DFT results

formula & symmetry & theory & remark & result \\
\hline
GaAl2 & P-3m1 & DFT (PBE) & - & unit-cell volume (3 atoms) 51.29 Å³ \\
Tl2Ge2Cl3Br3 & P-4m2 & SevenNet-l3i5 (machine-learned potential) & - & unit-cell volume 314.9 Å³; number of formula units Z 1; volume per atom 31.49 Å³ \\
TaN & P63mc & DFT (PBE) & - & unit-cell volume (Z = 2) 52.63 Å³ \\
orthorhombic Hf$_3$GaSi$_2$ & Cmcm & r2SCAN meta-GGA & - & unit-cell volume 417.1 Å³; number of formula units Z 4 \\
LaThB2N2 & P21/m & r2SCAN meta-GGA & - & unit-cell volume 165.8 Å³; number of formula units Z 2 \\
orthorhombic SnWO$_5$ & Pmn2$_1$ & MACE-MPA-0 (machine-learned potential) & - & unit-cell volume 203.2 Å³; number of formula units Z 2 \\
monoclinic La$_2$CoRh$_2$Ni & C2/m & DFT (PBEsol) & - & unit-cell volume 201.5 Å³; number of formula units Z 2 \\
monoclinic Ga$_6$AlN$_7$ & C2/m & r²SCAN+rVV10 & - & unit-cell volume 256.7 Å³; number of formula units Z 2 \\
tetragonal BeCdGe$_2$As$_4$ & I$\bar{4}$2m & DFT (PBEsol) & - & unit-cell volume (Z = 2) 353.2 Å³ \\
trigonal La$_{12}$CoNi$_9$Ir$_2$Al$_{12}$ & P31m & r²SCAN+rVV10 & - & unit-cell volume 717.5 Å³; number of atoms in the cell 36 \\
In3GaAsSb3 & R3m & HSE06 hybrid DFT & - & unit-cell volume (hexagonal axes) 765.3 Å³; number of formula units Z 3 \\
monoclinic Mg$_3$ZnO$_4$ & Cm & r2SCAN meta-GGA & - & unit-cell volume 188.8 Å³; number of formula units Z 2 \\
MoRh2Al3 & P4/mmm & SevenNet-l3i5 (machine-learned potential) & doubtful: it relaxed to a cell whose proportions differ from the given one's by over 8% & unit-cell volume (6 atoms) 84.58 Å³ \\
Sr3MgSe4 & P4/mmm & r2SCAN meta-GGA & - & unit-cell volume (8 atoms) 229.4 Å³; volume per atom 28.68 Å³ \\
Cs6Ho21Te34Cl & C2/m & r²SCAN+rVV10 & - & unit-cell volume (Z = 2) 4485 Å³ \\
Ca2Sc2S5 & C2/m & DFT (PBE) & - & unit-cell volume (Z = 2) 412.2 Å³ \\